Computed values

Task: estimate the r²SCAN result for CaCuAg2Al2 (Cmmm).
Answer: cell volume (12 atoms) 221.2 Å³ and volume per atom 18.43 Å³

Q: What does GGA-PBE give for ZnSnPAs (#160)?
A: The cell volume (hexagonal axes) is 297.5 Å³ and the number of atoms in the cell is 12.

Q: What does GGA-PBEsol give for BaSr5O2S4 (Cm)?
A: The cell volume is 571.3 Å³ and the number of formula units Z is 2.

Task: estimate the PET-MAD-S 1.6 (machine-learned potential) result for Mg2TaN3 (#36).
Answer: cell volume (Z = 4) 317.7 Å³

Task: estimate the r²SCAN result for Ca2ZnSn (Amm2).
Answer: cell volume 229.0 Å³ and number of formula units Z 2

Task: estimate the optB86b-vdW result for HgGaI3Br (#2).
Answer: cell volume 438.5 Å³, number of atoms in the cell 12 and volume per atom 36.54 Å³

Task: estimate the r²SCAN result for NiAs-type VS.
Answer: cell volume (Z = 2) 52.94 Å³

Q: What does GGA-PBEsol give for Sc4Pd2AgIn (#12)?
A: The cell volume (16 atoms) is 303.4 Å³ and the volume per atom is 18.96 Å³.

Q: What does r2SCAN+rVV10 give for LiTlGaSbO6 (#146)?
A: The cell volume (hexagonal axes) is 327.0 Å³, the number of formula units Z is 3 and the volume per atom is 10.90 Å³.

Task: estimate the HSE06 result for Ba2ReNiO6 (#225) (remark: doubtful).
Answer: cell volume 519.8 Å³ and number of formula units Z 4

Q: What does GGA-PBEsol give for In3Ga2Sn2 (C2/m)?
A: The cell volume (Z = 2) is 332.3 Å³.

Task: estimate the GGA-PBEsol result for Hf5ZrAlAs2 (Amm2).
Answer: cell volume 345.0 Å³ and number of formula units Z 2